| Formula | Space group | Theory | Result | observed |
|---|---|---|---|---|
| Ni$_{2}$HfSn | P6$_{3}$/mmc, no. 194 | DFT-r2SCAN | energy above the ground-state hull 46 meV/atom; cohesive energy (E$_{coh}$) 5.23 eV/atom; N(E$_{F}$) 0.71 per eV per atom; unrenormalised electronic heat capacity coefficient 6.64 mJ/(mol K²); mass density 11.05 g/cm^3; E$_{form}$ (SOC) -0.500 eV/atom | Ni2HfSn (AlCu2Mn type, Fm-3m): density = 11.35 g/cm³ (powder, X-ray density); Ni2HfSn (Heusler, Fm-3m): Sommerfeld coefficient = 6.36 mJ/(mol K²) |
| LiSrGe$_{2}$ | Pnma, no. 62 | DFT-r2SCAN | energy above the ground-state hull 0.0 meV/atom; cohesive energy (E$_{coh}$) 3.39 eV/atom; N(E$_{F}$) 0.25 per eV per atom; unrenormalised electronic heat capacity coefficient 2.36 mJ/(mol K²); mass density 4.30 g/cm^3 | - |
| Ba2Pd6Sb | C2/m | DFT-r2SCAN | energy above the ground-state hull 75 meV/atom; cohesive energy (E$_{coh}$) 4.03 eV/atom; N(E$_{F}$) 0.60 per eV per atom; unrenormalised electronic heat capacity coefficient 12.69 mJ/(mol K²); mass density 8.94 g/cm^3; E$_{form}$ (SOC) -0.559 eV/atom | - |
| LaCoRuGe$_{2}$ | I$\bar{4}$m2, no. 119 | DFT-r2SCAN | energy above the ground-state hull 27 meV/atom; cohesive energy (E$_{coh}$) 5.15 eV/atom; N(E$_{F}$) 0.57 per eV per atom; unrenormalised electronic heat capacity coefficient 6.70 mJ/(mol K²); mass density 8.21 g/cm^3 | - |
| CaLaY$_{4}$ | C2/m, no. 12 | DFT-r2SCAN | energy above the ground-state hull 48 meV/atom; cohesive energy (E$_{coh}$) 3.70 eV/atom; N(E$_{F}$) 0.94 per eV per atom; unrenormalised electronic heat capacity coefficient 13.26 mJ/(mol K²); mass density 4.18 g/cm^3 | - |
| LaMg$_{16}$Al$_{12}$ | R3m, no. 160 | DFT-r2SCAN | energy above the ground-state hull 18 meV/atom; cohesive energy (E$_{coh}$) 2.63 eV/atom; N(E$_{F}$) 0.30 per eV per atom; unrenormalised electronic heat capacity coefficient 20.6 mJ/(mol K²); mass density 2.41 g/cm^3 | - |
| Ag$_{3}$OF | C2/m, no. 12 | DFT-r2SCAN | energy above the ground-state hull 62 meV/atom; cohesive energy (E$_{coh}$) 2.97 eV/atom; N(E$_{F}$) 0.07 per eV per atom; unrenormalised electronic heat capacity coefficient 0.80 mJ/(mol K²); mass density 8.00 g/cm^3 | - |
| CuBSe$_{2}$ | C2/m, no. 12 | DFT-r2SCAN | energy above the ground-state hull 99 meV/atom; cohesive energy (E$_{coh}$) 3.91 eV/atom; N(E$_{F}$) 0.16 per eV per atom; unrenormalised electronic heat capacity coefficient 1.52 mJ/(mol K²); mass density 5.20 g/cm^3 | - |
| CaRuAs$_{2}$ | P4/nmm, no. 129 | DFT-r2SCAN | energy above the ground-state hull 76 meV/atom; cohesive energy (E$_{coh}$) 4.30 eV/atom; N(E$_{F}$) 0.37 per eV per atom; unrenormalised electronic heat capacity coefficient 3.52 mJ/(mol K²); mass density 5.92 g/cm^3 | - |
| SrYSi$_{3}$ | Cmcm, no. 63 | DFT-r2SCAN | energy above the ground-state hull 109 meV/atom; cohesive energy (E$_{coh}$) 4.49 eV/atom; N(E$_{F}$) 0.51 per eV per atom; unrenormalised electronic heat capacity coefficient 6.05 mJ/(mol K²); mass density 3.88 g/cm^3 | - |
| ScTiCr$_{4}$ | I$\bar{4}$m2, no. 119 | DFT-r2SCAN | energy above the ground-state hull 207 meV/atom; cohesive energy (E$_{coh}$) 3.57 eV/atom; N(E$_{F}$) 0.96 per eV per atom; unrenormalised electronic heat capacity coefficient 13.50 mJ/(mol K²); mass density 5.35 g/cm^3 | - |
| Ta$_{3}$Mn$_{2}$Rh | P4/mmm, no. 123 | DFT-r2SCAN | energy above the ground-state hull 95 meV/atom; cohesive energy (E$_{coh}$) 6.14 eV/atom; N(E$_{F}$) 0.58 per eV per atom; unrenormalised electronic heat capacity coefficient 8.16 mJ/(mol K²); mass density 14.22 g/cm^3; E$_{form}$ (SOC) -0.194 eV/atom | - |
| Ca2Ni3Zn | P63/mmc | DFT-r2SCAN | energy above the ground-state hull 29 meV/atom; cohesive energy (E$_{coh}$) 3.43 eV/atom; N(E$_{F}$) 0.59 per eV per atom; unrenormalised electronic heat capacity coefficient 8.34 mJ/(mol K²); mass density 5.57 g/cm^3 | - |
| Ba2SnSb2 | Immm | r2SCAN+rVV10 | energy above the ground-state hull 36 meV/atom; cohesive energy (E$_{coh}$) 3.66 eV/atom; N(E$_{F}$) 0.40 per eV per atom; unrenormalised electronic heat capacity coefficient 4.70 mJ/(mol K²); mass density 5.93 g/cm^3; E$_{form}$ (SOC) -0.965 eV/atom | - |
| Sc$_{2}$CuZn | Fm$\bar{3}$m, no. 225 | DFT-r2SCAN | energy above the ground-state hull 11 meV/atom; cohesive energy (E$_{coh}$) 3.68 eV/atom; N(E$_{F}$) 0.69 per eV per atom; unrenormalised electronic heat capacity coefficient 6.48 mJ/(mol K²); mass density 5.12 g/cm^3 | - |
| ZrMnPt2 | I4/mmm | DFT-r2SCAN | energy above the ground-state hull 74 meV/atom; cohesive energy (E$_{coh}$) 5.98 eV/atom; N(E$_{F}$) 0.26 per eV per atom; unrenormalised electronic heat capacity coefficient 2.44 mJ/(mol K²); mass density 13.48 g/cm^3; E$_{form}$ (SOC) -0.891 eV/atom | - |